According to r²SCAN, Cd₂Si₂P₃As [C2] has an average nearest-neighbor distance around Cd (CN = 4) of 2.588 angstrom.